Computed values

R-niobia by r²SCAN+rVV10 -> volume of the unit cell 194.9 Å³, number of formula units Z 2